First-principles data

Task: estimate the DFT-r2SCAN result for the (310) face of Al₁₂Mn (Im3̄) (terminated by Al over 2 Al).
Answer: E_vac − E_F 4.17 eV

Q: What does DFT-r2SCAN give for the (0001) face of Hf₅Si₃ (P6₃/mcm) (terminated at a different atomic plane)?
A: The E_vac − E_F is 3.41 eV.

Q: What does DFT-r2SCAN give for the (110) face of A15 IrTi₃ (terminated by Ti over Ti and Ir)?
A: The E_vac − E_F is 3.78 eV.

Q: What does DFT-r2SCAN give for the (112̄0) face of Sc₃GeS₂ (P3̄m1) (7.4 Å thin film)?
A: The E_vac − E_F is 3.68 eV.

Q: What does DFT-r2SCAN give for the (110) face of magnetite (ferrosoferric oxide) (terminated by FeO₂ over Fe₂O₂)?
A: The E_vac − E_F is 5.25 eV.
Measurements on Fe3O4 (magnetite, Fd-3m) find a work function of 5.2 eV (approximate value).

Q: What does DFT-r2SCAN give for the (100) face of Ni₂Ta₃Si (Fd3̄m) (terminated by 2 Ni over Ta)?
A: The E_vac − E_F is 4.66 eV.

Task: estimate the DFT-r2SCAN result for the (001) face of Al₅Ir₆Mn (Cmmm) (terminated by MnAl₂ over 3 Ir).
Answer: E_vac − E_F 3.84 eV

Task: estimate the DFT-r2SCAN result for the (331) face of GaVMn₂ (Fm3̄m).
Answer: E_vac − E_F 3.90 eV

Q: What does DFT-r2SCAN give for the (101) face of Pt₂SmSi₂ (P4/nmm) (terminated by 2 Sm over PtSi)?
A: The E_vac − E_F is 2.40 eV.

Task: estimate the DFT-r2SCAN result for the (001) face of kesterite copper magnesium tin selenide (terminated by Cu (out of CuSn) over 2 Se).
Answer: E_vac − E_F 6.23 eV

Q: What does DFT-r2SCAN give for the (112) surface of ZrWSi (Pnma)?
A: The E_vac − E_F is 4.21 eV.

Q: What does DFT-r2SCAN give for the (110) face of TiSi (titanium monosilicide) (I4₁/amd)?
A: The E_vac − E_F is 4.38 eV.

Task: estimate the DFT-PBEsol result for the (201) face of Mo₂Ti₂C₃ (C2/m).
Answer: E_vac − E_F 3.98 eV

Q: What does DFT-PBEsol give for the (112̄0) face of Mo₃Ta₄ (R3m) (6.8 Å thin film)?
A: The E_vac − E_F is 4.75 eV.

Task: estimate the DFT-r2SCAN result for the (101) face of ZnRuCa (Imma) (terminated by RuZn₂ over Ca).
Answer: E_vac − E_F 4.31 eV

Task: estimate the DFT-r2SCAN result for the (112) surface of TiFePt2 (I4/mmm) (ending in TiFePt2 over TiFePt2).
Answer: E_vac − E_F 4.60 eV